First-principles data

DFT (r2SCAN) predicts that Ti4CuGa in I422 has a ρ of 5.639 g/cm³, an average distance from each atom to its closest neighbor of 2.582 angstrom, a unit cell dimension a of 6.356 angstrom, a cell parameter along the c axis of 4.733 angstrom and a mean bond length between the Ti site and its 15 nearest neighbours of 3.018 angstrom. hybrid DFT (HSE06) predicts that Sr2CuAgSb2 in P-6m2 has a computed direct band gap of 1.10 eV, a computed E_gap with SO coupling of 0.22 eV and a computed minimum direct band gap with spin-orbit coupling of 0.91 eV. DFT (r2SCAN) predicts that LaCm4N5 in I4 has a La 5d projected DOS at the Fermi level (states/eV per La atom) of 0.014, a La 4f projected DOS at the Fermi level (states/eV per La atom) of 0.010, a Fermi-level density of states projected onto Cm 6d orbitals (eV⁻¹ per Cm atom) of 0.011, a Fermi-level density of states projected onto Cm 5f orbitals (eV⁻¹ per Cm atom) of 0.017 and a N 2p projected DOS at the Fermi level (states/eV per N atom) of 0.034. r²SCAN+rVV10 predicts that La6O6(O2)5 in C2/m (remark: the magnetic order is undecided) has a largest atomic magnetic moment of 0.32 μB, a net magnetization of 0.07 T and a ferromagnetic stabilization energy relative to the lowest competing magnetic order of -2 meV per magnetic atom. DFT (r2SCAN) predicts that PtHg2 in P4/mmm has a density of states at the Fermi level with spin-orbit coupling of 0.30 per eV per atom. DFT (r2SCAN) gives CaGa2P2 in P63/mmc (at a temperature of 600 K) a lattice thermal conductivity of 4.6 W/(m·K), an isotope-pure lattice thermal conductivity (LTC) of 4.7 W/(m·K), a phonon thermal conductivity κph in grains of size 100 nm of 3.4 W/(m·K), a lattice contribution to the thermal diffusivity of 2.4 mm²/s, a CV per unit volume of 1.93 MJ/(m³ K) and an anharmonic phonon linewidth as a percentage of phonon frequency (weighted by heat capacity) of 2.0. r²SCAN+rVV10 predicts that MoAt3 in P63/mcm has a me* of 1.00 m_0. r²SCAN with HSE06 band edges predicts that substitutional lanthanum on the calcium site in cubic antiperovskite Ca3BiN has a (0/+) charge transition level above the VBM of 1.04 eV and a donor ionization energy (0/+) of 0.01 eV.